With spin-polarised G₀W₀@r²SCAN (with PBEsol+U's spin-orbit coupling added), we obtain for CaO2V (R-3m, rhombohedral) (start: r²SCAN) a QP gap E_g (G0W0/r2SCAN, with spin-orbit interaction) of 2.87 eV, a splitting between majority- and minority-spin CBMs in r²SCAN-based G0W0 with spin-orbit interaction of 0.00 eV and an E(lowest empty d) − E_CBM (G₀W₀/r²SCAN + SOC) of 0.06 eV.